Formula & Space group & System & Theory & Remark & Result \\
\hline
BaSm$_{2}$PtO$_{5}$ & P4/mbm & samarium-on-platinum antisite defect, at the allowed chemical potentials that minimize its formation energy & r2SCAN with HSE06 band edges & - & ΔE$_{f}$(q = +1) with the Fermi energy at the VBM 1.21 eV; ΔE$_{f}$(q = 0) with the Fermi energy at the VBM 3.91 eV; ΔE$_{f}$(q = -1) with the Fermi energy at the VBM 7.16 eV \\
Sr5V3O12F & P63/m & Cl on O's site, site 12i at 0.09 0.34 0.57, in the growth that favours it most & r2SCAN with HSE06 band edges & further charges may be stable & ΔE$_{f}$(q = +1) with the Fermi energy at the VBM -1.51 eV; ΔE$_{f}$(q = 0) with the Fermi energy at the VBM 2.14 eV \\
bixbyite In2O3 & Ia-3 & Li on In's site, site 24d at 0.28 0 0.25, in the growth that favours it most & r2SCAN with HSE06 band edges & - & ΔE$_{f}$(q = 0) with the Fermi energy at the VBM 3.22 eV; ΔE$_{f}$(q = -2) with the Fermi energy at the VBM 6.50 eV \\
Nd2Ti2O5S2 & I4/mmm & Mg on Nd's site, in the growth that favours it most & r2SCAN with HSE06 band edges & further charges may be stable & ΔE$_{f}$(q = 0) with the Fermi energy at the VBM 2.23 eV; ΔE$_{f}$(q = -1) with the Fermi energy at the VBM 2.51 eV \\
tetragonal BaTiO$_{3}$ & P4mm & iron atom occupying a titanium lattice site, at the allowed chemical potentials that minimize its formation energy & r2SCAN with HSE06 band edges & further charges may be stable; By its imaginary polar vibration the perfect crystal would distort at 0 K, and these numbers are for the undistorted form & ΔE$_{f}$(q = +1) with the Fermi energy at the VBM -0.44 eV; ΔE$_{f}$(q = -1) with the Fermi energy at the VBM 1.82 eV; ΔE$_{f}$(q = -2) with the Fermi energy at the VBM 4.58 eV \\
NaBa$_{4}$Sb$_{3}$O$_{12}$ & Im$\bar{3}$m & magnesium atom occupying a sodium lattice site, at the allowed chemical potentials that minimize its formation energy & r2SCAN with HSE06 band edges & further charges may be stable & ΔE$_{f}$(q = +1) with the Fermi energy at the VBM -2.67 eV; ΔE$_{f}$(q = 0) with the Fermi energy at the VBM 0.91 eV \\
SrCaSi & Pnma & interstitial silicon, at the allowed chemical potentials that minimize its formation energy & r2SCAN with HSE06 band edges & - & ΔE$_{f}$(q = -2) with the Fermi energy at the VBM 3.66 eV \\
Zn2MoO4(TeO3) & P21 & Al on Zn's site, site 2a at 0.02 0 0.26, in the growth that favours it most & r2SCAN with HSE06 band edges & - & ΔE$_{f}$(q = +1) with the Fermi energy at the VBM -2.27 eV; ΔE$_{f}$(q = 0) with the Fermi energy at the VBM 1.33 eV; ΔE$_{f}$(q = -1) with the Fermi energy at the VBM 5.84 eV \\
HgCd2S3 & Cmc21 & interstitial H, in the growth that favours it most & r2SCAN+rVV10 with HSE06 band edges & - & ΔE$_{f}$(q = +1) with the Fermi energy at the VBM 0.02 eV; ΔE$_{f}$(q = 0) with the Fermi energy at the VBM 1.62 eV; ΔE$_{f}$(q = -1) with the Fermi energy at the VBM 3.91 eV \\
BaPdTeO$_{6}$ & P312 & holmium atom occupying a palladium lattice site, in equilibrium with the host's decomposition products & r2SCAN with HSE06 band edges & further charges may be stable & ΔE$_{f}$(q = 0) with the Fermi energy at the VBM 2.22 eV; ΔE$_{f}$(q = -1) with the Fermi energy at the VBM 3.24 eV \\
IrSbS & Pbca & arsenic atom occupying a sulfur lattice site, at the allowed chemical potentials that minimize its formation energy & r2SCAN with HSE06 band edges & - & ΔE$_{f}$(q = -1) with the Fermi energy at the VBM 1.62 eV \\
Mg$_{2}$CdS$_{3}$ & Fdd2 & cadmium vacancy, at the allowed chemical potentials that minimize its formation energy & r2SCAN with HSE06 band edges & further charges may be stable & ΔE$_{f}$(q = -2) with the Fermi energy at the VBM 6.07 eV \\